CsK2Sb [#225], substitutional Sr impurity at the K site, in the growth that favours it most / r²SCAN+rVV10 with HSE06 band edges (remark: further charges may be stable) / formation energy at the VBM for charge state +1 -0.76 eV / formation energy at the VBM for charge state 0 1.00 eV
Y2ScN3 [#164], substitutional Mg impurity at the Sc site / HSE06 hybrid DFT / charge-state transition level (0/−) referenced to the VBM 0.00 eV / charge-state transition level (0/−) under the CBM 0.99 eV
Zn3Se2S [Cc], Al on Zn's site, site 4a at 0.0 0.24 0.51, in the growth that favours it most / r²SCAN with HSE06 band edges / formation energy (E_F = E_g/2) -0.14 eV
PbZnSe2, sheet, two layers, parallel, Se over Se / mBEEF (remark: doubtful) / E_vac − E_F 2.71 eV
YPb2SbO6 [#12], neutral Y-on-Sb antisite defect, 40-atom cell / DFT-LDA (remark: doubtful: the moment doesn't fit the electron count, so bands are partly filled on this k-mesh) / total magnetic moment per cell 1.51 μ_B / max. atomic spin moment m_s 0.183 μ_B
Ag4HfF10 [I4/m] / r2SCAN meta-GGA / resistivity–mean free path product along the worst axis 272 ×10⁻¹⁶ Ω m² / charge-current spin polarization P_j -100 %
TlAgRe2O8 [#12] / r²SCAN+rVV10 / E_hull 44 meV per atom / cohesion energy 5.19 eV per atom / ρ_calc 7.07 g/cm^3 / formation energy with SOC -1.467 eV per atom
TiAg4 [#87] / r²SCAN+SOC / magnetic anisotropy energy density 0.068 MJ/m³ / anisotropy energy E_ani 0.036 meV per magnetic atom